Ba2CaBi2 [Cmc21], bismuth interstitial (Bi_i)
functional: r²SCAN+rVV10 with HSE06 band edges
number of unpaired electrons (q = +2): 1
number of unpaired electrons (q = +1): 0.00
number of unpaired electrons (q = 0): 1
number of unpaired electrons (q = -1): 0.00

L12 TiPd3 [Pm-3m], (100) surface, ending in 2 Pd over TiPd
functional: DFT-r2SCAN
workfunction: 4.52 eV

SrB2S4 [P21/c], nitrogen substituting for sulfur (NS), 4e site at (0.47, 0.2, 0.06), most favorable growth conditions for the defect
functional: r²SCAN with HSE06 band edges
formation energy in the +1 charge state with the Fermi level at the valence band maximum: 2.44 eV
formation energy in the 0 charge state with the Fermi level at the valence band maximum: 2.58 eV
formation energy in the -1 charge state with the Fermi level at the valence band maximum: 3.36 eV

K2TbPuTe4 [P2/m]
functional: r²SCAN+rVV10 shifted to the HSE06 gap
n (λ = 589 nm, E nearly ⊥ ab): 2.45
589 nm refractive index along an indicatrix axis inclined at 8° to a: 2.82
real part of the refractive index for E ∥ b at 589 nm: 2.95

K2AgU2Se6 [C2/m]
functional: r²SCAN+rVV10
normalized first moment of the occupied U 5f projected density of states about the VBM: -1.16 eV
number of 4p electrons per selenium atom in filled states: 4.5
normalized first moment of the occupied Se 4p projected density of states about the VBM: -2.52 eV

half-Heusler ZrCoBi, zirconium vacancy (VZr)
functional: r²SCAN with HSE06 band edges
remark: further charges may be stable
(0/1-) thermodynamic transition level above the valence band edge: 0.58 eV
(0/1-) thermodynamic transition level below the conduction band edge: 0.73 eV
(1-/3-) thermodynamic transition level above the valence band edge: 1.01 eV
(1-/3-) thermodynamic transition level below the conduction band edge: 0.30 eV
(3-/4-) thermodynamic transition level above the valence band edge: 1.13 eV
(3-/4-) thermodynamic transition level below the conduction band edge: 0.18 eV

KCr3Se3 [P63/m], 600 K
functional: DFT-r2SCAN
median heat-carrier speed in the least thermally conductive direction: 1.1 km/s
median relaxation time of heat-carrying phonons along the lowest-κ direction: 7.9 ps

ordered HfIrCoIn0.5Ga0.5 [P-4m2], +2% isotropic strain within the (001) plane
functional: OFR2
mean density of states in a window of roughly ±0.2 eV centred on EF: 0.623 states/eV per atom

Tl3U3ZrS8 [R-3m]
functional: r²SCAN+rVV10
closest Zr–S contact distance: 2.62 Å
closest U–S contact distance: 2.77 Å
closest Tl–S contact distance: 3.18 Å

YIr2CuB [P4/mmm], 193Ir Mössbauer spectrum
functional: DFT-r2SCAN
Ir isomer shift relative to Ir metal: 0.28 mm/s

BaLaCuTeSe2 [Cmcm]
functional: r²SCAN+rVV10
V/N: 30.3 Å³/atom

chalcopyrite LiGaTe2
functional: r²SCAN+rVV10
⟨V_Bader⟩(Li): 4.0 Å3
⟨V_Bader⟩(Ga): 17.9 Å3
⟨V_Bader⟩(Te): 48.0 Å3